DFT results

sodium gadolinium selenide (NaGdSe2) (space group R-3m, #166) | r2SCAN+rVV10 shifted to the HSE06 gap | ordinary-ray index of refraction at a wavelength of 589 nm: 2.64 | index of refraction along c at a wavelength of 589 nm: 2.44